DFT results

Sc$_2$Ba$_2$O$_5$ [Pnma] | r2SCAN meta-GGA | lattice vibrational entropy at 50 K 18.0 J/(mol K) | lattice vibrational entropy at 100 K 62.1 J/(mol K) | lattice vibrational entropy at 200 K 149.4 J/(mol K) | lattice vibrational entropy at 298 K 218.7 J/(mol K) | lattice vibrational entropy at 600 K 360.0 J/(mol K) | lattice vibrational entropy at 1000 K 470.7 J/(mol K)
Pb4ZrTi3O12 [I4mm] | r2SCAN meta-GGA | density ρ at T = 300 K 7.75 g/cm^3 | static bulk modulus B$_0$ 50 GPa | volumetric elastic modulus at 0 K 52 GPa | volumetric elastic modulus at 300 K 52 GPa | constant-pressure heat capacity at 300 K 408 J/(mol K) | mass-specific heat capacity at 300 K 0.325 J g⁻¹ K⁻¹
Nb$_2$PtS$_6$ [P-1], C2/m-ordered | PBEsol+DMFT | γ$_{el}$ 11.772 mJ/(mol K²)
AuSbAs$_2$ [R3m] | r2SCAN meta-GGA | energy above the convex hull 126 meV atom⁻¹ | cohesive energy per atom 2.84 eV/atom | total DOS at the Fermi energy 0.40 per eV per atom | unrenormalised electronic heat capacity coefficient 3.80 mJ/(mol K²) | ρ$_{calc}$ 9.04 g/cm^3 | formation energy E$_f$ calculated with spin–orbit coupling (SOC) 0.086 eV/atom
tantalum monosulfide (TaS) [P-6m2] | PET-OMAD-S (machine-learned potential) | lowest q = 0 optical phonon frequency ν$_{opt}$ (minus sign if imaginary) 326.6 cm^-1 | isotropically averaged linear thermal expansion coefficient (TEC) at 300 K 8.273 ×10⁻⁶ K⁻¹ | CTE perpendicular to c at 300 K 3.728 ×10⁻⁶ K⁻¹ | CTE ∥ c at 300 K 17.36 ×10⁻⁶ K⁻¹ | Gruneisen gamma at 300 K 1.958 | isobaric heat capacity C$_p$ at T = 300 K 45.10 J/(mol K)
Ru$_4$WTa$_5$(110) surface [P4/mmm], slab thickness = 6.8 Å | PBEsol+DMFT | γ$_{el}$ 21.20 mJ/(mol K²)
Cu$_4$Nb$_5$Si$_4$ [I4/m] | r2SCAN meta-GGA | energy above the convex hull 0.0 meV atom⁻¹ | cohesive energy per atom 5.65 eV/atom | total DOS at the Fermi energy 0.28 per eV per atom | unrenormalised electronic heat capacity coefficient 8.5 mJ/(mol K²) | ρ$_{calc}$ 7.42 g/cm^3
Al$_2$Ir$_2$FeMnZr$_2$ [P-4m2] | PBEsol+DMFT | γ$_{el}$ 39.952 mJ/(mol K²)
YMn2Ga2C [P4/mmm] | r2SCAN meta-GGA | energy above the convex hull 8 meV atom⁻¹ | cohesive energy per atom 4.40 eV/atom | total DOS at the Fermi energy 0.33 per eV per atom | unrenormalised electronic heat capacity coefficient 4.62 mJ/(mol K²) | ρ$_{calc}$ 6.44 g/cm^3
SnAl$_3$La$_2$ [Pmm2] | r2SCAN meta-GGA | energy above the convex hull 0.0 meV atom⁻¹ | cohesive energy per atom 4.28 eV/atom | total DOS at the Fermi energy 0.41 per eV per atom | unrenormalised electronic heat capacity coefficient 5.76 mJ/(mol K²) | ρ$_{calc}$ 5.03 g/cm^3 | formation energy E$_f$ calculated with spin–orbit coupling (SOC) -0.629 eV/atom
trigonal yttrium oxysulfide (Y2O2S) | r2SCAN, harmonic, at constant volume | r2SCAN harmonic phonon heat capacity at 298 K 104.5 J/(mol K)
Co2TiGa [Fm-3m] | r2SCAN meta-GGA | constant-volume heat capacity at 50 K 12.0 J/(mol K) | constant-volume heat capacity at 100 K 48.0 J/(mol K) | constant-volume heat capacity at 200 K 81.2 J/(mol K) | constant-volume heat capacity at 298 K 90.8 J/(mol K) | constant-volume heat capacity at 600 K 97.2 J/(mol K) | constant-volume heat capacity at 1000 K 98.8 J/(mol K)